r2SCAN+rVV10 run on cubic InAs (110)/cubic antiperovskite Sr3BiN (110) stack finished: work of separation = 0.604 J/m², shortest distance across = 3.05 Å, interface dipole = 2.11 eV
r2SCAN+rVV10 run on orthorhombic Rh2S3 (100)/cubic BaSnO3 (110) stack, lattice match 2 finished: work of separation = 1.26 J/m², shortest distance across = 1.56 Å, interface dipole = 0.502 eV
r2SCAN+rVV10 run on In (101)/Mo5Si3 (101) (W5Si3 type) finished: work of separation = 2.36 J/m², work of adhesion (at most twice the metal's surface energy) = 1.03 J/m², contact angle = 0 degrees, spacing = 1.86 Å
r2SCAN+rVV10 run on R-3m Bi2GeTe4(0001) on C2/c BiVO4(010) finished: work of separation = 0.314 J/m², shortest distance across = 3.13 Å, interface dipole = -0.352 eV
r2SCAN+rVV10 run on tetragonal Bi2O2Te (101)/wurtzite-kesterite Ag2ZnSiS4 (010) stack finished: work of separation = 0.530 J/m², shortest distance across = 2.70 Å, interface dipole = -1.87 eV
r2SCAN+rVV10 run on tetragonal AgAlSe2 (101)/chalcopyrite MgGeAs2 (101) stack, lattice match 2 finished: work of separation = 0.87 J/m², shortest distance across = 2.42 Å, interface dipole = 0.76 eV
r2SCAN+rVV10 run on rutile-type IrO2 (110)/orthorhombic WP2 (010) stack finished: work of separation = 2.10 J/m², shortest distance across = 1.59 Å, contact potential = 1.11 eV
r2SCAN+rVV10 run on TaN (10-11) [P-62m]/cubic SiGe (110) stack (remark: this method failed a lab check: work of separation) finished: work of separation = 2.44 J/m²
r2SCAN+rVV10 run on spinel MgSc2S4 (110)/polar orthorhombic ZrO2 (110) stack finished: work of separation = 1.34 J/m², shortest distance across = 2.06 Å, interface dipole = 1.59 eV
r2SCAN+rVV10 run on tetragonal GeO2 (100)/cubic BaZrO3 (100) stack finished: work of separation = 1.10 J/m², shortest distance across = 1.92 Å, interface dipole = 2.94 eV
r2SCAN+rVV10 run on rhombohedral RbNdO2 (10-14)/cubic GaN (110) stack finished: work of separation = 0.919 J/m², shortest distance across = 1.88 Å, interface dipole = -2.35 eV
r2SCAN+rVV10 run on tetragonal Ba2HfS4 (101)/monoclinic ZrO2 (110) stack finished: work of separation = 1.40 J/m², shortest distance across = 2.05 Å, interface dipole = 0.125 eV
r2SCAN+rVV10 run on cubic PbS (100)/cubic HfO2 (111) stack finished: work of separation = 0.53 J/m², shortest distance across = 2.56 Å, interface dipole = -0.76 eV
r2SCAN+rVV10 run on hexagonal NbN (10-10)/orthorhombic CuSe2 (101) stack finished: work of separation = 0.50 J/m², shortest distance across = 1.92 Å, contact potential = 0.30 eV
r2SCAN+rVV10 run on I41/amd Sn(110) on Pmmn RuB2(110), fit 3 finished: work of separation = 1.88 J/m², shortest distance across = 2.40 Å, contact potential = -0.865 eV
r2SCAN+rVV10 run on cubic KMgF3 (110)/orthorhombic LaGaO3 (100) stack finished: work of separation = 2.18 J/m², shortest distance across = 2.00 Å, interface dipole = 0.00907 eV
r2SCAN+rVV10 run on Pmn21 AgCd2GaS4(100) on P42/m PdS(100) finished: work of separation = 0.752 J/m², shortest distance across = 2.37 Å, interface dipole = 0.255 eV
r2SCAN+rVV10 run on body-centered cubic Na (110)/hexagonal WS2 (0001) stack (remark: this method failed a lab check: work of separation) finished: work of separation = 0.592 J/m²
r2SCAN+rVV10 run on orthorhombic Sr3P4 (010)/rhombohedral GeSb2Te4 (0001) stack finished: work of separation = 0.454 J/m², shortest distance across = 2.90 Å, interface dipole = -1.08 eV
r2SCAN+rVV10 run on orthorhombic Ca2Si (100)/rhombohedral ZnGeO3 (0001) stack finished: work of separation = 2.38 J/m², shortest distance across = 2.30 Å, interface dipole = -1.14 eV
r2SCAN+rVV10 run on Os (0001)/Ca-terminated CaTiO3 (010) (orthorhombic perovskite type) (remark: this method failed a lab check: a work of adhesion's change between two substrates) finished: work of separation = 1.07 J/m², work of adhesion (at most twice the metal's surface energy) = 1.07 J/m², contact angle = 135 degrees
r2SCAN+rVV10 run on fcc Cu (110)/orthorhombic LaYO3 (001) stack (remark: this method failed a lab check: work of separation) finished: work of separation = 1.67 J/m²
r2SCAN+rVV10 run on orthorhombic FeAl6 (001)/α-Co2Si (001) stack finished: work of separation = 3.75 J/m², shortest distance across = 2.27 Å, contact potential = -0.57 eV
r2SCAN+rVV10 run on Fd-3m HfMo2(110) on P63/mmc V2GaC(0001) finished: work of separation = 4.59 J/m², shortest distance across = 2.56 Å, contact potential = -0.80 eV